Computed values

When the (010) surface of BaAu2GeS4 (space group C2221) (ending in Ba over 2 S, from the bulk band edges) is calculated with hybrid DFT (HSE06), the surface IP is 4.43 eV.
We ran DFT (r2SCAN) on Ga5NP4 (space group Imm2) (on the lattice of Al5NP4) and found that its mean nearest-neighbour (NN) spacing is 2.197 Å and its mean radius of the first coordination shell around the gallium site is 2.233 Å.
When MoPa2MnO8 (space group I-4m2, no. 119) is calculated with r²SCAN+U, the molybdenum 4d occupation number per atom is 3.7, the centre of gravity of the occupied Mo 4d states with respect to the top of the valence band is -3.68 eV, the oxygen 2p occupation number per atom is 4.7 and the centre of gravity of the occupied O 2p states with respect to the top of the valence band is -3.49 eV.
When NbWSSe3 (space group P3m1) is calculated with DFT (LDA), the electronic density of states near the Fermi level (within about 0.2 eV) is 0.464 states/eV per atom.
We ran DFT (r2SCAN) on Pd4ScAs2 (space group P42/mnm, no. 136) and found that its V/N is 16.6 Å^3/atom.
When Au3Pr3Sb4 (space group I-43d, no. 220) is calculated with r²SCAN+rVV10, the phonon free energy at 50 K is 18 meV atom⁻¹, the phonon free energy at 100 K is 11 meV atom⁻¹, the phonon free energy at 200 K is -17 meV atom⁻¹, the phonon free energy at 298 K is -58 meV atom⁻¹, the phonon free energy at 600 K is -226 meV atom⁻¹ and the phonon free energy at 1000 K is -509 meV atom⁻¹.
When ScTe5 (space group Cmcm, no. 63) is calculated with r²SCAN+rVV10, the Drude plasma energy ħΩ_p is 3.74 eV, the RMS Fermi velocity is 8.95 ×10⁵ m/s, the ρλ is 32.7 ×10⁻¹⁶ Ω m², the minimum plasma frequency is 0.40 eV, the largest principal plasma frequency is 5.19 eV and the ρλ product along the best axis is 16.7 ×10⁻¹⁶ Ω m².
When ThSe3 (space group P21/m, no. 11) is calculated with r²SCAN+rVV10, the distance between nearest selenium atoms is 2.37 Å and the shortest Th–Se bond length is 2.96 Å.